AlMg<sub>3</sub>Si<sub>8</sub> (space group R-3m, no. 166) by WC -> cell volume (hexagonal axes) 672.9 Å³, number of formula units Z 3, volume per atom 18.69 Å³
SrBa<sub>3</sub>Sb<sub>4</sub>O<sub>14</sub> (space group Amm2, no. 38) by DFT (r2SCAN) -> cell volume 648.3 Å³, number of formula units Z 2, volume per atom 14.73 Å³
Th<sub>3</sub>Li<sub>2</sub>K<sub>2</sub>P<sub>4</sub> (space group R-3m, no. 166) by r2SCAN+rVV10 -> cell volume (hexagonal axes) 882.1 Å³, number of atoms in the cell 33
VBi<sub>6</sub>O<sub>12</sub> (space group R-3, no. 148) by DFT (r2SCAN) -> cell volume (hexagonal axes, 57 atoms) 837.3 Å³
zinc-blende SiGe (space group F-43m, no. 216) by DFT (PBE) -> cell volume 176.3 Å³, number of formula units Z 4, volume per atom 22.04 Å³
hcp Co by vdW-DF2 -> cell volume 23.30 Å³, number of atoms in the cell 2, volume per atom 11.65 Å³
RuV<sub>2</sub>MnO<sub>6</sub> (space group R3, no. 146) by DFT (r2SCAN) -> cell volume (hexagonal axes, Z = 3) 304.3 Å³
V<sub>2</sub>Pt<sub>3</sub>Se<sub>8</sub> (space group Pbam, no. 55) by DFT (r2SCAN) -> cell volume 572.0 Å³, number of formula units Z 2